formula  space group  theory  result
Sr2Au3In4Bi  P-4m2  DFT-r2SCAN  N(E_F) with SOC 0.35 per eV per atom
Pd5ZnSb  P4/mmm  DFT-r2SCAN  N(E_F) with SOC 0.31 per eV per atom
Ir3Ga7  Im-3m  DFT-r2SCAN  N(E_F) with SOC 0.36 per eV per atom
Ag4GaTe5  I4/m  r2SCAN+rVV10  N(E_F) with SOC 0.47 per eV per atom
Sr3Mg2Bi4  C2/m  r2SCAN+rVV10  N(E_F) with SOC 0.18 per eV per atom
Pt3AuBe2  P4/mmm  DFT-r2SCAN  N(E_F) with SOC 0.25 per eV per atom
HfTi4Ta3N8  R-3m  DFT-r2SCAN  N(E_F) with SOC 0.44 per eV per atom; cohesive energy per atom with spin-orbit coupling (SOC) 6.93 eV per atom
La2OsAgC  P4/mmm  DFT-r2SCAN  N(E_F) with SOC 0.48 per eV per atom